Compound	Space group	Method	Result
IrPS	Pca21	r2SCAN	calculated band gap 1.93 eV
ScZrGe (scandium zirconium germanide)	P4/nmm	r2SCAN	formation energy -0.75 eV per atom